Calculated properties

[HSE06] Ge6S5Se (P-3m1): unit cell volume (Z = 1) = 240.8 Å³